formula, symmetry, case, theory, Seebeck coefficient S at T = 900 K and doping concentration 1e+18 cm⁻³ [μV/K], Seebeck coefficient S at T = 900 K and doping concentration 1e+19 cm⁻³ [μV/K], Seebeck coefficient S at T = 900 K and doping concentration 1e+20 cm⁻³ [μV/K], Seebeck coefficient S at T = 900 K and doping concentration 1e+21 cm⁻³ [μV/K]
Cs3As5O9, P31m, mobile holes (h⁺), r²SCAN+SOC, 780, 582, 383, 179